Computed values

| Crystal | Symmetry | Theory | Remark | Result |
|---|---|---|---|---|
| CrMnAs2 | Pmma | r2SCAN | - | conventional cell volume 138.7 Å³; number of formula units Z 2 |
| Cr2Ge2O5 | P-3m1 | rev-vdW-DF2 | - | conventional cell volume 104.4 Å³; number of formula units Z 1 |
| CHfNbSn | P-6m2 | PBEsol | - | conventional cell volume 129.0 Å³; number of atoms in the cell 8 |
| Ge2SSnTe3 | Cm | PBEsol | - | conventional cell volume 386.0 Å³; number of atoms in the cell 14 |
| CGa2LaOs2 | P4/mmm | HSE06 | - | conventional cell volume (6 atoms) 96.48 Å³ |
| Ge2TeS3 | C2 | PET-MAD-S 1.6+D3(BJ) (machine-learned potential) | - | conventional cell volume 314.4 Å³; number of atoms in the cell 12 |
| BLuO5Si | P21/c | r2SCAN | - | conventional cell volume 326.7 Å³; number of formula units Z 4 |
| Co3Ga4Ge4Ni | I-42m | HSE06 | not the ground state | conventional cell volume 346.3 Å³; number of formula units Z 2 |
| AlHSc3 | Pm-3m | r2SCAN | - | conventional cell volume (Z = 1) 87.30 Å³ |
| Cd4SeTe3 | P-43m | PET-OMat-S+D3(BJ) (machine-learned potential) | - | conventional cell volume 265.2 Å³; number of formula units Z 1; volume per atom 33.16 Å³ |
| AsNbSi | P4/nmm | PBE | - | conventional cell volume (6 atoms) 98.04 Å³; volume per atom 16.34 Å³ |
| Be2P4SiSn | I-4 | PBEsol | - | conventional cell volume 287.1 Å³; number of formula units Z 2 |